First-principles data

| Crystal | Space group | Theory | Formation enthalpy [eV atom⁻¹] |
|---|---|---|---|
| tetragonal La4Sn2C (lanthanum tin carbide) | I4/mmm, tetragonal | r2SCAN | -0.69 |
| SrLa2Pd4As4 | Pmmm | r2SCAN | -1.13 |
| monoclinic ClCs6F3H2 | C2/m, monoclinic | r2SCAN+rVV10 | -1.92 |
| hexagonal Sc-Fe-Sn compound Sc6FeSn2 | P-62m, hexagonal | r2SCAN | -0.45 |